Simulation summary

Crystal & Space group & Method & L* & a* coordinate in CIELAB color space & Color parameter b* & Metric chroma C*$_{ab}$ \\
\hline
ZrY$_{2}$LaO & P4/mmm, no. 123 & r²SCAN & 82 & -2 & 4 & 4 \\
Nb2RhS6 & C2/m & r²SCAN+rVV10 & 66 & 1 & 1 & 2 \\
RuMo$_{5}$Nb$_{6}$ & Immm, no. 71 & r²SCAN & 81 & 1 & 3 & 3 \\
Pt$_{2}$NiSc & I4/mmm, no. 139 & r²SCAN & 79 & -2 & 1 & 2 \\
Zn$_{4}$Cu$_{3}$Pd & I4/mmm, no. 139 & r²SCAN & 91 & -1 & 36 & 36 \\
Ag$_{2}$Mg$_{5}$ & Ibam, no. 72 & r²SCAN & 93 & -1 & 1 & 1 \\
Ag$_{5}$PtMg$_{6}$ & Cmmm, no. 65 & r²SCAN & 89 & 0.00 & -3 & 3 \\
Bi$_{2}$NiY & P4/nmm, no. 129 & r²SCAN & 78 & -8 & 5 & 9 \\
Mg2HfZn6 & Immm & r²SCAN & 85 & 1 & 2 & 2 \\
Sr2Cu6P3 & P-62m & r²SCAN & 68 & 9 & -5 & 10 \\
InRh$_{2}$Gd & P4/mmm, no. 123 & r²SCAN & 79 & -2 & 10 & 10 \\
Al$_{2}$Cu$_{5}$Mg & I4$_{1}$/amd, no. 141 & r²SCAN & 77 & -7 & -5 & 8 \\
CrFe$_{2}$Ge & F-43m, no. 216 & r²SCAN & 76 & 5 & 3 & 5 \\
Mg8Al & I4/mmm & r²SCAN & 96 & 0.00 & 0.00 & 0.00 \\
Sc$_{2}$FeNiC & P4/mmm & r²SCAN & 74 & -1 & 0.00 & 1 \\
BiNi$_{2}$Hf$_{2}$ & P4/mbm, no. 127 & r²SCAN & 77 & 3 & 0.00 & 3 \\